Task: estimate the r2SCAN result for Sr3Zn2In2Ge4 [P-3m1] (remark: metallic, and in good metals electrons carry most of the heat).
Answer: bulk over shear modulus 1.39, longitudinal sound speed 4.24 km/s, transverse sound speed 2.57 km/s, mean sound speed 2.84 km/s, Debye temperature 287 K and minimum lattice thermal conductivity 0.60 W/(m K)

Q: What does HISS give for SrH4O2I2 [C2/m]?
A: The theoretical widest gap near the Fermi level is 5.701 eV and the theoretical gap between filled and empty levels is 5.701 eV.

Q: What does HSE06 give for Cu2CdGeSeS3 [#8]?
A: The theoretical least direct gap is 1.46 eV, the theoretical band gap with spin-orbit coupling is 1.44 eV, the density is 4.84 g/cm³ and the energy above competing phases is 4 meV/atom.

Q: What does r²SCAN+U give for Li5Fe5Ti2O12 [#5]?
A: The energy above hull is 28 meV/atom and the density is 4.42 g/cm³.

Task: estimate the r²SCAN+D3(BJ)-ATM result for CaHfO3 [#148].
Answer: mean electronic relative permittivity 3.694, long-wavelength refractive index (mean over directions) 1.922 and birefringence (extraordinary less ordinary index) -0.106

Q: What does r2SCAN give for a (110)-oriented surface of SrCuMnSe3 [#63] (11.2 Å film)?
A: The mean distance to the nearest neighbour is 2.524 Å, the distance between the film's outermost nuclei is 10.72 Å and the shortest distance between two atoms is 2.295 Å.

Task: estimate the PBEsol result for Mn3Co4Al [#65] (+0.75% biaxial strain in the (001) plane).
Answer: lattice constant a 5.646 Å, lattice constant b 11.29 Å, lattice constant c 2.808 Å, density 7.933 g/cm³, mean distance to the nearest neighbour 2.431 Å and shortest distance from Mn to its first shell of neighbours 2.423 Å

Q: What does HSE06 give for AuHf8Ti15O48 [#8]?
A: The theoretical band gap is 2.10 eV.

Task: estimate the r²SCAN + spin-orbit coupling result for holes in Nd4O4Se3 [Amm2].
Answer: Seebeck coefficient at 900 K (doping 1e+18 per cm³) 750 μV/K, Seebeck coefficient at 900 K (doping 1e+19 per cm³) 551 μV/K, Seebeck coefficient at 900 K (doping 1e+20 per cm³) 353 μV/K and Seebeck coefficient at 900 K (doping 1e+21 per cm³) 152 μV/K

Q: What does r²SCAN+rVV10 give for C8H6O5Zn [#15]?
A: The nearest neighbours (H–O) is 0.99 Å, the nearest neighbours (H–C) is 1.08 Å, the nearest neighbours (C–O) is 1.27 Å, the nearest neighbours (C–C) is 1.38 Å and the nearest neighbours (Zn–O) is 1.95 Å.

Task: estimate the HSE06 + spin-orbit coupling result for Ti2ReB2 [#127].
Answer: undoped Seebeck coefficient (300 K) 7 μV/K, undoped Seebeck coefficient (600 K) 12 μV/K and undoped Seebeck coefficient (900 K) 16 μV/K

Q: What does r²SCAN+U give for monoclinic Li2Mn(SO4)2?
A: The mean Bader basin volume (Li) is 3.1 Å³, the mean Bader basin volume (Mn) is 10.2 Å³, the mean Bader basin volume (S) is 3.4 Å³ and the mean Bader basin volume (O) is 16.2 Å³.

Task: estimate the GLLB-SC result for TlHSe [#107] (on the lattice of CsHSe).
Answer: theoretical band gap 3.87 eV

Task: estimate the r²SCAN+rVV10 result for KAc2US6 [#146].
Answer: electrons per atom (filled shells, U 5f) 2.8, band centre from the valence band top (filled shells, U 5f) -0.88 eV, electrons per atom (filled shells, S 3p) 4.6 and band centre from the valence band top (filled shells, S 3p) -1.82 eV

Task: estimate the HSE06 result for O vacancy in Sr2Bi2O2Se3 [C2/m] (remark: further charges may be stable).
Answer: transition level above valence band (+2/0) 0.81 eV and transition level below conduction band (+2/0) 0.88 eV

Task: estimate the r²SCAN+rVV10 result for Cs2LaGaCl6 [#225].
Answer: formation energy -2.21 eV/atom